SrPtH3 in Pm-3m, cubic; PBEsol; total magnetic moment 0.00 μB per formula unit
Bi3AsTe3S3 in R3m, rhombohedral; rev-vdW-DF2; magnetic moment 0.00 μB/formula unit
wurtzite-derived manganese germanium nitride; HSE06; net magnetic moment 0.00 μB/formula unit
Ba2VO4 in I4/mmm; PBEsol+SOC (remark: other calculations of this phase find no net moment); total spin moment 0.78 μB per formula unit
GaAlTa2O8 in I-4, tetragonal; r²SCAN; total magnetic moment 0.00 μB per formula unit
Li2SO4 in I4/m; r2SCAN+rVV10; magnetic moment 0.00 μB per formula unit
Y5I in P-3m1, trigonal; r²SCAN; total spin moment 0.95 μB per formula unit
Ta3Co7FeAl in P3m1; AM05 (remark: another spin order may be lower); magnetic moment 4.57 μB per formula unit
Fe5CoRh2 in I4/mmm, tetragonal; WC; magnetic moment 17.67 μB per formula unit
SrNi2B2 in Cmcm; r²SCAN; magnetic moment per formula unit 0.00 μB
Eu4H3Cl5 in P-42m, tetragonal; r²SCAN; total spin moment 28.00 μB/formula unit
kieserite-type NiSeO4·H2O; r2SCAN+U; magnetic moment per formula unit 0.00 μB
CaMn2P2 in P-3m1, trigonal; PBEsol (remark: other calculations of this phase find no net moment); magnetic moment per formula unit 3.40 μB
FeNiZn4Cd2 in P4/mmm; LDA (remark: another spin order may be lower); total magnetic moment 2.01 μB per formula unit
rhombohedral nickel subsulphide; vdW-DF2; magnetic moment per formula unit 0.00 μB
CuV3(PO4)6 in R3, rhombohedral; r²SCAN; magnetic moment 0.00 μB per formula unit
Ba2ULi2S5 in C2/m, monoclinic; optB88-vdW+U+SOC (remark: other calculations of this phase find no net moment); total spin moment 1.62 μB per formula unit
Cu2CoCrO4 in P-3m1; r2SCAN+U; magnetic moment 0.00 μB per formula unit
beta-Ti6Sn5; PBEsol; net magnetic moment 0.00 μB/formula unit
NaAgZn4Sc2O8 in P-3m1, trigonal; r²SCAN; magnetic moment 0.00 μB/formula unit
Ba2MgIr2 in Immm; r2SCAN+rVV10 (remark: the magnetic order is undecided); magnetic moment per formula unit 0.00 μB
lead ferrotantalate in P4/mmm, tetragonal; WC (remark: not the ground state); magnetic moment 4.01 μB per formula unit
MoO2F in P4/mmm, tetragonal; r2SCAN+rVV10; magnetic moment 0.00 μB per formula unit
Th7Rh3 in P63mc; revTPSS; magnetic moment 0.00 μB per formula unit